Simulation summary

Formula	Space group	Method	Calculated band gap [eV]
L12 NbIr3	-	optB88-vdW	0.00
V2Re3Mn	P-3m1, no. 164	r²SCAN	0.00